DFT results

r²SCAN gives AuBi2 [Pa-3] a ΔEf of -0.01 eV/atom. HSE06 predicts that BiHgF5 [P3m1] has a ΔEf of -1.94 eV/atom. r2SCAN+rVV10 predicts that Mn5 Ni6 P6 [I4/mmm] has a ΔEf of -0.59 eV/atom. HSE06+D3 predicts that Bi1 Br2 F1 [Pmmn] has a ΔEf of -1.27 eV/atom. r²SCAN predicts that B3 Co1 V1 [Cmcm] has a ΔEf of -0.60 eV/atom. r2SCAN+rVV10 gives Ge1 H2 Mg1 O4 [P21/c] a ΔEf of -1.90 eV/atom. HSE06 gives O4 Sb1 Sc1 [P2/c] a ΔEf of -2.41 eV/atom. PBE gives K1 S2 Y1 [R-3m] a ΔEf of -1.92 eV/atom. r²SCAN predicts that Pb1 Sb1 Te1 [P-3m1] has a ΔEf of -0.23 eV/atom. r2SCAN+rVV10 gives Ba1 Ca2 I6 [P-31m] a ΔEf of -1.88 eV/atom. HSE06 predicts that RbBaBiF6 [P3] has a ΔEf of -3.09 eV/atom. r2SCAN+rVV10 predicts that ScMoO4 [P-1] has a ΔEf of -2.86 eV/atom. PBE predicts that Rb1 Te2 V1 [R-3m] has a ΔEf of -0.55 eV/atom. r²SCAN predicts that Ca1 Ga1 Mg2 N3 [P63/mmc] has a ΔEf of -0.80 eV/atom. r²SCAN predicts that Li11Pt5 [Pm-3m] has a ΔEf of -0.46 eV/atom. r2SCANh gives Cu1 Dy3 Se7 Si1 [P63] a ΔEf of -1.59 eV/atom.